Calculated properties

TlLuSe2 (R-3m) by r2SCAN+rVV10 (remark: without LO-TO splitting) → highest Γ-point phonon frequency 172 cm^-1
NaTl3Cu4Te2O12 (C2/m) by r²SCAN (remark: without LO-TO splitting) → highest Γ-point phonon frequency 696 cm^-1
TiV3CN3 (Pm-3m) by HSE (remark: without LO-TO splitting) → highest Γ-point phonon frequency 624 cm^-1
Sr3GaO (Pm-3m) by MACE-MPA-0 (machine-learned potential) (remark: without LO-TO splitting) → highest Γ-point phonon frequency 199 cm^-1